1. rhombohedral Y₄N₃S in R3̄m: r²SCAN volume of the unit cell (hexagonal axes, Z = 3) 387.8 Å³
2. trigonal PbMg₂Se₂Te in P3m1: SCAN conventional cell volume (Z = 1) 150.0 Å³, volume per atom 25.00 Å³
3. trigonal Ag₃TaSb₂O₉ in P3̄m1: GGA-PBE volume of the conventional unit cell (Z = 1) 192.8 Å³, volume per atom 12.85 Å³
4. orthorhombic Cd₂SnS₃ in Immm: r²SCAN conventional cell volume 260.9 Å³, number of formula units Z 2
5. monoclinic Nb₃Se₅Cl₇ in P2₁/m: r²SCANh unit-cell volume (Z = 2) 811.5 Å³
6. stannite CuZn₂GaSe₄: r²SCAN cell volume V 356.0 Å³, number of atoms in the cell 16, volume per atom 22.25 Å³
7. 6H-silicon carbide: PET-OMAD-S (machine-learned potential) unit cell volume (12 atoms) 124.2 Å³
8. rhombohedral InB₄N₂P₃ in R3m: rev-vdW-DF2 unit cell volume (hexagonal axes, 30 atoms) 338.6 Å³, volume per atom 11.29 Å³
9. tetragonal CsRbHg₂Bi₂ in P4mm: MACE-MPA-0 (machine-learned potential) unit cell volume 244.9 Å³, number of atoms in the cell 6
10. trigonal In₂AlAs₃ in P3m1: r²SCAN+rVV10 unit cell volume 157.6 Å³, number of atoms in the cell 6, volume per atom 26.27 Å³
11. orthorhombic Sc₄BSe₃ in Cmmm: HSE conventional cell volume (16 atoms) 304.3 Å³
12. YAgCuPb in F-43m: optPBE-vdW conventional cell volume 345.2 Å³, number of atoms in the cell 16
13. Sr2NiO3Cl in P4/nmm: PET-OMat-S (machine-learned potential) conventional cell volume (Z = 2) 223.9 Å³
14. Cu2Ag2Al3 in P1: PET-MAD-S 1.6 (machine-learned potential) unit-cell volume (Z = 1) 103.4 Å³, volume per atom 14.77 Å³
15. monoclinic Ba₃SrCd₄Sb₄Br₄ in Pm: GGA-PBEsol unit cell volume 528.2 Å³, number of formula units Z 1, volume per atom 33.01 Å³
16. rhombohedral strontium iodide in R3̄m: HSE06+D3 unit cell volume (hexagonal axes) 428.1 Å³, number of formula units Z 3
17. CdZnS2 in P3m1: GGA-PBEsol cell volume V 87.57 Å³, number of formula units Z 1, volume per atom 21.89 Å³
18. orthorhombic Ag₁₂Sn₃Au in Fmm2: PET-MAD-S 1.6 (machine-learned potential) unit cell volume 1184 Å³, number of formula units Z 4
19. triclinic Cs₅CBr₄ in P1̄: r²SCAN cell volume 816.2 Å³, number of formula units Z 2, volume per atom 40.81 Å³
20. hexagonal KVCl₃ in P6₃/mmc: r²SCAN+U conventional cell volume 252.4 Å³, number of atoms in the cell 10
21. orthorhombic MnNi₈Zn₃N₃ in Pmmm: r²SCAN cell volume 473.8 Å³, number of formula units Z 3, volume per atom 10.53 Å³
22. rhombohedral Ba₂Pt₂Al in R3̄m: r²SCAN+D3(BJ) unit cell volume (hexagonal axes, Z = 3) 483.7 Å³
23. monoclinic Pd₁₃In₉ in C2/m: r²SCAN cell volume V (Z = 2) 766.5 Å³, volume per atom 17.42 Å³
24. MnAl6 in Cmcm: TM volume of the conventional unit cell 413.8 Å³, number of atoms in the cell 28